Simulation summary

compound	symmetry	functional	compliances at 0 K (S11 + S12) [1/TPa]	compliances at 0 K (S13) [1/TPa]	compliances at 0 K (S33) [1/TPa]
MgHgZn2Se4	I-42m	r2SCAN+rVV10	17.1	-10.9	26.4